Computed values

DFT-r2SCAN predicts that Ta4NbW3 (Pmmm) has a stiffness coefficient c44 of 76.4 GPa, a stiffness coefficient c55 of 57.6 GPa and a stiffness coefficient c66 of 52.5 GPa.
DFT-r2SCAN predicts that tetragonal Zr₄CoZn₃ intermetallic (P4/mmm) has a G of 50.5 GPa, a tensile modulus of 133 GPa, a negative ratio of transverse to axial strain of 0.31, a density of 7.18 g/cm³, a K of 118 GPa and a universal elastic anisotropy (AU) of 0.83.
DFT-r2SCAN gives orthorhombic erbium platinum germanide ErPtGe (Pnma) a B0 of 138 GPa.
r²SCAN with spin–orbit coupling gives p-type carriers in rhombohedral ScNbNi₂Sn₂ intermetallic (R3m) (remark: The undoped crystal's own electrons and holes change the coefficient by 10 μV/K or more up to 10¹⁹ per cm³ at 600 K and up to 10²⁰ at 900 K, and the second set's often at heavier doping and lower temperature too. Those values, of which some even have their sign reversed, hang on the gap, and on giving electrons and holes the same relaxation time. HSE06 gives these bands a gap of 0.60 eV) a (S²σ/τ)_max at room temperature of 13 ×10¹⁰ W/(m K² s), a (S²σ/τ)_max at T = 600 K of 29 ×10¹⁰ W/(m K² s) and a (S²σ/τ)_max at T = 900 K of 44 ×10¹⁰ W/(m K² s).